Calculated properties

PBE+U run on Mn2Ru2O7 [Fd-3m] finished: unit-cell volume (Z = 8) = 997.0 Å³
SCAN+rVV10 run on Li2AcGaSe3S [Cm] finished: unit cell volume = 366.8 Å³, number of atoms in the cell = 16
LDA run on copper(I) selenide [Pn-3m] finished: unit-cell volume (6 atoms) = 132.1 Å³, volume per atom = 22.01 Å³
HSE06 run on Ti6CuSe2 [P-62m] finished: unit-cell volume (9 atoms) = 140.1 Å³
r²SCAN run on MgZn3Cd2S2Se4 [Cm] finished: cell volume = 577.7 Å³, number of atoms in the cell = 24, volume per atom = 24.07 Å³
LDA run on In2TeSe [R3m] finished: unit cell volume (hexagonal axes) = 365.7 Å³, number of formula units Z = 3
PW91 run on scandium aluminate [C2/c] finished: cell volume = 193.6 Å³, number of atoms in the cell = 20
PBEsol run on Ti2NF2Br [Pmmm] finished: unit-cell volume (Z = 1) = 84.34 Å³